DFT results

Lu1 Te1 (space group P4/nmm) was studied in GGA-PBEsol, where its phonon-limited electrical resistivity ρ$_{c}$ at 300 K equals 81.24 uOhm cm.